DFT results

Q: What does r²SCAN shifted to the HSE06 gap give for Y5La3O12 (P1)?
A: The zero-frequency electronic refractive index is 1.92, the high-frequency dielectric constant ε∞ is 3.67, the real refractive index (589 nm) is 1.95, the zero-frequency electronic birefringence Δn(0) is 0.004, the birefringence at a wavelength of 589 nm is 0.004 and the Abbe number Vd is 40.

Q: What does r²SCAN+rVV10 shifted to the HSE06 gap give for C7H12ClNO3S (P-1)?
A: The zero-frequency electronic refractive index is 1.73, the high-frequency dielectric constant ε∞ is 3.01, the real refractive index (589 nm) is 1.78, the zero-frequency electronic birefringence Δn(0) is 0.284, the birefringence at a wavelength of 589 nm is 0.328 and the Abbe number Vd is 22.

Task: estimate the r²SCAN shifted to the HSE06 gap result for NbPuO4 (C2/c).
Answer: zero-frequency electronic refractive index 2.23, high-frequency dielectric constant ε∞ 4.99, real refractive index (589 nm) 2.35, zero-frequency electronic birefringence Δn(0) 0.124, birefringence at a wavelength of 589 nm 0.173 and direct absorption edge (α = 1 μm⁻¹) 2.72 eV

Task: estimate the r²SCAN+rVV10 shifted to the HSE06 gap result for Rb5SbO4Br2 (Amm2).
Answer: zero-frequency electronic refractive index 1.66, high-frequency dielectric constant ε∞ 2.77, real refractive index (589 nm) 1.69, zero-frequency electronic birefringence Δn(0) 0.010, birefringence at a wavelength of 589 nm 0.010 and Abbe number Vd 33

Q: What does r²SCAN+U shifted to the HSE06 gap give for WAc3O7 (Cmcm)?
A: The zero-frequency electronic refractive index is 2.15, the high-frequency dielectric constant ε∞ is 4.61, the real refractive index (589 nm) is 2.21, the zero-frequency electronic birefringence Δn(0) is 0.033, the birefringence at a wavelength of 589 nm is 0.040 and the direct absorption edge (α = 1 μm⁻¹) is 1.78 eV.

Task: estimate the r²SCAN+U+rVV10 shifted to the HSE06 gap result for SnFeRb2Cl6 (Immm).
Answer: zero-frequency electronic refractive index 1.89, high-frequency dielectric constant ε∞ 3.59, real refractive index (589 nm) 1.97, Abbe number Vd 14, direct absorption edge (α = 1 μm⁻¹) 3.31 eV and calculated onset–gap separation (E_onset − E_gap) 0.21 eV

Q: What does r²SCAN+rVV10 shifted to the HSE06 gap give for C16H11N3O2 (P-1)?
A: The zero-frequency electronic refractive index is 1.92, the high-frequency dielectric constant ε∞ is 3.69, the real refractive index (589 nm) is 2.07, the zero-frequency electronic birefringence Δn(0) is 0.646, the birefringence at a wavelength of 589 nm is 0.866 and the direct absorption edge (α = 1 μm⁻¹) is 2.83 eV.

Task: estimate the r²SCAN+U shifted to the HSE06 gap result for mullite-type Al2Fe2Bi2O9.
Answer: zero-frequency electronic refractive index 2.05, high-frequency dielectric constant ε∞ 4.21, real refractive index (589 nm) 2.12, zero-frequency electronic birefringence Δn(0) 0.014, birefringence at a wavelength of 589 nm 0.016 and Abbe number Vd 22

Task: estimate the r²SCAN shifted to the HSE06 gap result for RuAg2F6 (P42/mnm).
Answer: zero-frequency electronic refractive index 1.77, high-frequency dielectric constant ε∞ 3.13, real refractive index (589 nm) 1.84, zero-frequency electronic birefringence Δn(0) 0.026, birefringence at a wavelength of 589 nm 0.044 and direct absorption edge (α = 1 μm⁻¹) 3.10 eV

Q: What does r²SCAN+rVV10 shifted to the HSE06 gap give for RbIO2Cl2 (Cmcm)?
A: The zero-frequency electronic refractive index is 1.82, the high-frequency dielectric constant ε∞ is 3.32, the real refractive index (589 nm) is 1.88, the zero-frequency electronic birefringence Δn(0) is 0.432, the birefringence at a wavelength of 589 nm is 0.511 and the Abbe number Vd is 19.

Task: estimate the r²SCAN+rVV10 shifted to the HSE06 gap result for SrCaAt4 (P2/m).
Answer: zero-frequency electronic refractive index 2.06, high-frequency dielectric constant ε∞ 4.24, real refractive index (589 nm) 2.14, zero-frequency electronic birefringence Δn(0) 0.008, birefringence at a wavelength of 589 nm 0.010 and Abbe number Vd 17

Q: What does r²SCAN+rVV10 shifted to the HSE06 gap give for Rb2Ge2S5 (C2/c)?
A: The zero-frequency electronic refractive index is 2.06, the high-frequency dielectric constant ε∞ is 4.24, the real refractive index (589 nm) is 2.14, the zero-frequency electronic birefringence Δn(0) is 0.021, the birefringence at a wavelength of 589 nm is 0.026 and the Abbe number Vd is 17.

Q: What does r²SCAN shifted to the HSE06 gap give for BiAgF4 (I41/amd)?
A: The zero-frequency electronic refractive index is 1.76, the high-frequency dielectric constant ε∞ is 3.08, the real refractive index (589 nm) is 1.78, the zero-frequency electronic birefringence Δn(0) is 0.005, the birefringence at a wavelength of 589 nm is 0.005 and the Abbe number Vd is 40.

Q: What does r²SCAN shifted to the HSE06 gap give for Rb4U3O16As2 (P21/m)?
A: The zero-frequency electronic refractive index is 1.80, the high-frequency dielectric constant ε∞ is 3.22, the real refractive index (589 nm) is 1.83, the zero-frequency electronic birefringence Δn(0) is 0.057, the birefringence at a wavelength of 589 nm is 0.039 and the Abbe number Vd is 27.

Task: estimate the r²SCAN+rVV10 shifted to the HSE06 gap result for Ga2Ca3Cl8 (C2/m).
Answer: zero-frequency electronic refractive index 1.77, high-frequency dielectric constant ε∞ 3.12, real refractive index (589 nm) 1.81, zero-frequency electronic birefringence Δn(0) 0.005, birefringence at a wavelength of 589 nm 0.005 and Abbe number Vd 26

Task: estimate the r²SCAN+U shifted to the HSE06 gap result for CsCeSn2Cl8 (P-1).
Answer: zero-frequency electronic refractive index 1.71, high-frequency dielectric constant ε∞ 2.93, real refractive index (589 nm) 1.74, zero-frequency electronic birefringence Δn(0) 0.059, birefringence at a wavelength of 589 nm 0.066 and Abbe number Vd 38

Q: What does r²SCAN+U shifted to the HSE06 gap give for TiCeKO4 (P4/nmm)?
A: The zero-frequency electronic refractive index is 2.00, the high-frequency dielectric constant ε∞ is 3.98, the real refractive index (589 nm) is 2.06, the zero-frequency electronic birefringence Δn(0) is 0.069, the birefringence at a wavelength of 589 nm is 0.070 and the direct absorption edge (α = 1 μm⁻¹) is 2.32 eV.

Q: What does r²SCAN shifted to the HSE06 gap give for ZrLaO2N (Pnma)?
A: The zero-frequency electronic refractive index is 2.40, the high-frequency dielectric constant ε∞ is 5.74, the real refractive index (589 nm) is 2.50, the zero-frequency electronic birefringence Δn(0) is 0.188, the birefringence at a wavelength of 589 nm is 0.238 and the Abbe number Vd is 16.

Q: What does r²SCAN+rVV10 shifted to the HSE06 gap give for C4H6ClN3O5 (Pca21)?
A: The zero-frequency electronic refractive index is 1.70, the high-frequency dielectric constant ε∞ is 2.90, the real refractive index (589 nm) is 1.74, the zero-frequency electronic birefringence Δn(0) is 0.157, the birefringence at a wavelength of 589 nm is 0.183 and the Abbe number Vd is 28.

Q: What does r²SCAN shifted to the HSE06 gap give for OsAgBa2O6 (I4/m)?
A: The zero-frequency electronic refractive index is 2.81, the high-frequency dielectric constant ε∞ is 7.91, the real refractive index (589 nm) is 3.12, the zero-frequency electronic birefringence Δn(0) is 0.211, the birefringence at a wavelength of 589 nm is 1.176 and the direct absorption edge (α = 1 μm⁻¹) is 1.24 eV.

Q: What does r²SCAN+rVV10 shifted to the HSE06 gap give for C8H18N2O4 (C2/m)?
A: The zero-frequency electronic refractive index is 1.56, the high-frequency dielectric constant ε∞ is 2.44, the real refractive index (589 nm) is 1.57, the zero-frequency electronic birefringence Δn(0) is 0.119, the birefringence at a wavelength of 589 nm is 0.126 and the Abbe number Vd is 69.

Q: What does r²SCAN+U shifted to the HSE06 gap give for Ni2CaO4 (P-1)?
A: The zero-frequency electronic refractive index is 2.24, the high-frequency dielectric constant ε∞ is 5.02, the real refractive index (589 nm) is 2.39, the zero-frequency electronic birefringence Δn(0) is 0.439, the birefringence at a wavelength of 589 nm is 0.530 and the direct absorption edge (α = 1 μm⁻¹) is 2.71 eV.

Q: What does r²SCAN+rVV10 shifted to the HSE06 gap give for InRbI4 (R3c)?
A: The zero-frequency electronic refractive index is 1.96, the high-frequency dielectric constant ε∞ is 3.84, the real refractive index (589 nm) is 2.04, the zero-frequency electronic birefringence Δn(0) is 0.012, the birefringence at a wavelength of 589 nm is 0.018 and the Abbe number Vd is 14.

Task: estimate the r²SCAN shifted to the HSE06 gap result for IrTi3Sr4O12 (P4/m).
Answer: zero-frequency electronic refractive index 2.47, high-frequency dielectric constant ε∞ 6.09, real refractive index (589 nm) 3.50, zero-frequency electronic birefringence Δn(0) 0.205, birefringence at a wavelength of 589 nm 1.460 and direct absorption edge (α = 1 μm⁻¹) 2.12 eV